Task: estimate the r2SCAN result for GaV3O9 [C2/c].
Answer: bulk modulus 44 GPa

Q: What does r²SCAN+DMFT at 600 K with a fixed double counting, paramagnetic give for CoPd3Cu4 [Im-3m] (double counting: fixed, bands: r2scan, kelvin: 600)?
A: The DMFT-calculated electronic gap of the paramagnet is 0.0 eV, the largest long-time local moment (z component, paramagnetic DMFT) is 1.80 μ_B and the highest DMFT-calculated instantaneous local moment along the quantization axis is 1.92 μ_B.